Calculated properties

crystal & space group & functional & remark & result & measured \\
\hline
Na₂AuSb & Cmcm, No. 63 & r2SCAN meta-GGA & - & ρ_calc 5.89 g cm⁻³; E_hull (compound itself excluded from the hull) -54 meV atom⁻¹; energy of cohesion 2.58 eV/atom & - \\
Ca₇Ge & Fm-3m, No. 225 & r2SCAN meta-GGA & - & average volume per atom 36.7 Å^3/atom & - \\
rhombohedral Bi2Te3 & R-3m & r²SCAN with spin-orbit coupling & - & signed inversion gap at the r2SCAN level (positive if normal, negative if inverted) -0.30 eV & - \\
RuVF₆ & P-1, No. 2 & r²SCAN+U & - & average volume per atom 12.3 Å^3/atom & - \\
CH₅PO & P2₁/m, No. 11 & r²SCAN+D4 & - & magnetic moment 0.00 Bohr magnetons per atom & - \\
Li₂MnZr₂Br₁₂ & P-31m, No. 162 & DFT (PBEsol) & - & magnitude ratio of negative to positive mode contributions to the CTE at 300 K (PBEsol) 0.0 %; isentropic temperature-pressure coefficient (PBEsol, 300 K) 25.8 K/GPa & - \\
romarchite (tin monoxide) & - & DFT (PBEsol) & doubtful: it includes the strain energy of another functional's geometry & formation energy -1.34 eV/atom & formation enthalpy -285.8 kJ/mol (romarchite) \\
Ag₃CuI₃Br & R3m, No. 160 & HSE06 hybrid DFT & - & theoretical smallest direct band-gap energy Eg,dir 2.32 eV & - \\